| compound | space group | functional | result |
|---|---|---|---|
| CaCo2Ga2B | P4/mmm | r2SCAN meta-GGA | E above hull 57 meV atom⁻¹; cohesion energy 4.24 eV per atom; DOS at the Fermi level 0.31 per eV per atom; band value of the electronic specific heat coefficient 4.38 mJ/(mol K²); volumetric mass density 6.03 g/cc |
| trigonal Np₂AsN₂ | P3̄m1, trigonal | r2SCAN meta-GGA | E above hull 0.0 meV atom⁻¹; cohesion energy 5.71 eV per atom; DOS at the Fermi level 0.58 per eV per atom; band value of the electronic specific heat coefficient 6.80 mJ/(mol K²); volumetric mass density 11.07 g/cc; SOC-corrected formation energy -1.506 eV per atom |
| hexagonal Zr₃Pd₂PtAl₃ | P6̄2m, hexagonal | r2SCAN meta-GGA | E above hull 15 meV atom⁻¹; cohesion energy 5.54 eV per atom; DOS at the Fermi level 0.30 per eV per atom; band value of the electronic specific heat coefficient 6.39 mJ/(mol K²); volumetric mass density 7.93 g/cc; SOC-corrected formation energy -0.899 eV per atom |
| LaBe3As3 | Pnma | r2SCAN meta-GGA | E above hull 0.0 meV atom⁻¹; cohesion energy 4.10 eV per atom; DOS at the Fermi level 0.017 per eV per atom; band value of the electronic specific heat coefficient 0.28 mJ/(mol K²); volumetric mass density 5.15 g/cc |